Calculated properties

| Crystal | Space group | System | Method | Result | experiment |
|---|---|---|---|---|---|
| LaSc4 | I4/m | - | r2SCAN | density of electronic states at εF 1.52 per eV per atom | - |
| BaLaScZrO6 | Pc, #7 | - | r2SCAN | total magnetic moment per atom 0.00 μB/atom | - |
| La2Rh2Ag | P4/mbm, #127 | - | r2SCAN | principal EFG component Vzz at the Ag site 13.6 ×10²¹ V/m²; EFG asymmetry (Ag) 0.00 | - |
| TlTcO3 | Pm-3m, #221 | j: 0.1, double counting: following, bands: pbesol, kelvin: 600 | PBEsol+DMFT at 600 K with J = 0.1 eV | magnetic-ion share of the DMFT DOS at the gap edge where that share is smaller (0 if gapless or if a wide band sets the gap) 0.00 % | - |
| Al3C4 | P63/mmc, #194 | - | r2SCAN | bulk modulus B 150 GPa | - |
| skutterudite CeRu4Sb12 | - | - | r2SCAN0 | calculated VBM–CBM gap 0.00 eV | optical gap 0.05 eV (filled skutterudite, zero gap from resistivity, optical) |
| BiXeF9 | P-1, #2 | - | r2SCAN+rVV10 | elastic modulus c45 -2.4 GPa; elastic modulus c46 -0.3 GPa; elastic modulus c56 -1.6 GPa | - |
| CaMgSn | F-43m, #216 | - | HSE06 | calculated Eg (direct) 1.79 eV | - |